First-principles data

At the r2SCAN level, ordered BaAg2Sn0.5Ge1.5 in P-4m2 shows a calculated Eg^SOC of 0.00 eV.